Sc2MgGa2 (space group P4/mbm); r2SCAN; vibrational free energy at 50 K: 32 meV per atom; vibrational free energy at 100 K: 29 meV per atom; vibrational free energy at 200 K: 12 meV per atom; vibrational free energy at 298 K: -16 meV per atom; vibrational free energy at 600 K: -145 meV per atom; vibrational free energy at 1000 K: -375 meV per atom
cesium tetrachloromercurate (Cs2HgCl4) (space group Pnma); SCAN; formation energy: -1.7 eV/atom
Nb2Ni3Si (space group P63/mmc), neutral Nb vacancy, 36-atom cell, from the pure elements; r2SCAN+rVV10 (remark: doubtful: it includes the strain energy of another functional's geometry); defect formation enthalpy ΔH_f: 2.0 eV
Rb2Ag2ZrSeS3 (space group P1); r2SCAN+rVV10; average atomic basin volume of rubidium from Bader analysis: 28.5 Å³; average atomic basin volume of silver from Bader analysis: 22.5 Å³; average atomic basin volume of zirconium from Bader analysis: 14.0 Å³; average atomic basin volume of selenium from Bader analysis: 36.0 Å³; average atomic basin volume of sulfur from Bader analysis: 32.0 Å³
Sr4Ga2Si5 (space group P2/m); r2SCAN; average atomic basin volume of strontium from Bader analysis: 19.9 Å³; average atomic basin volume of gallium from Bader analysis: 24.9 Å³; average atomic basin volume of silicon from Bader analysis: 29.0 Å³
YLuAgO2 (space group I4mm); MACE-MPA-0 (machine-learned potential); atomic volume: 18 Å³ per atom
HgBiOTe (space group Cmme), at 1.5 GPa; MACE-MPA-0 (machine-learned potential) (remark: without LO-TO splitting); highest-frequency Γ mode without LO–TO splitting: 369 cm⁻¹
akimotoite (MgSiO3) (space group R-3), As substituting for Mg, 1 in 8; rev-vdW-DF2; M_tot per cell: 0.999 μ_B; maximum local spin moment: 0.377 μ_B
Nb14FePt (space group P4/mmm); r2SCAN; magnetization: 0.039 T; spin polarization at the Fermi level: -9 %
boron carbide (B4C) (space group Cm), element: C; r2SCAN, with a core hole; mean C 1s BE (with core hole): 282.44 eV; maximum C 1s BE difference between sites: 2.16 eV
Ac4O2S3F2 (space group P-3m1), at T = 300 K; r2SCAN; lattice thermal conductivity κ_L: 4.3 W m-1 K-1; isotopically pure κ_ph: 4.3 W m-1 K-1; phonon thermal conductivity for a grain size of 100 nm: 2.9 W m-1 K-1; thermal diffusivity α (lattice only): 2.5 mm²/s; heat capacity at constant volume (C_v): 1.73 MJ/(m³ K); heat-capacity-weighted anharmonic phonon linewidth as a percentage of frequency: 2.0
Ta2CrSi6 (space group C222); r2SCAN; incompressibility: 179 GPa
Sr2HoReO6 (space group Fm-3m); r2SCAN; Re spin moment magnitude (with SOC, without 4f moments): 0.89 μ_B; net spin magnetisation M_spin of the non-4f electrons with SOC: 1.93 μB per formula unit
C5H6N2O5 (space group P-1); rVV10; largest N–ligand distance in the first coordination shell: 1.044 Å
Au6CuIn2 (space group P4_2/mnm), (100) surface, 8.8 Å slab; PBEsol; surface energy per unit area: 1.0 J m⁻²
Pb4SSeTe2 (space group R3m); BLYP (remark: doubtful); m_e*: 0.16 mₑ
OsGe (space group P2_13); HSE06; calculated direct band gap: 1.015 eV
Sc4GeSeS2 (space group P2/m); r2SCAN; C_abs/V of a small sphere in water (400–700 nm): 20 μm²/μm³; C_abs/V of a small sphere in water (700–1350 nm): 14 μm²/μm³
Nd3InS6 (space group Pnnm); r2SCAN+rVV10; r2SCAN Boltzmann-transport lattice thermal conductivity κ_l along the best-conducting direction at 300 K: 2.99 W m-1 K-1
GeZr2S3Se3 (space group P3m1), +0.75% biaxial strain in the (10-10) plane; HISS; calculated E_g: 0.8 eV
BaAgSeF (space group P4/nmm), F antisite on the Se site; r2SCAN with HSE06 band edges (remark: further charges may be stable); E_ZPL (electron capture, initial charge 0): 1.16 eV; Franck-Condon shift d_FC for capture of an electron by a center of charge 0: 0.54 eV; average phonon energy for electron capture in charge state 0: 17 meV; lower-bound Huang-Rhys factor for capture of an electron by the defect with charge 0: 32.2; classical electron capture barrier ΔE_b (initial charge 0): 0.18 eV; emission peak energy for radiative electron capture in charge state 0: 0.62 eV
La7Pd2Zn (space group P4/mbm); r2SCAN; formation energy: -0.4 eV/atom
TiTa2W3 (space group P4/mmm); r2SCAN; shear elastic modulus: 64.0 GPa; Young's modulus: 176 GPa; Poisson coefficient: 0.38; density: 16.1 g/cm^3; inverse volume compressibility: 235 GPa; Ranganathan–Ostoja-Starzewski anisotropy index: 0.06
ScZrPd3 (space group C2/m); r2SCAN; formation energy: -0.8 eV/atom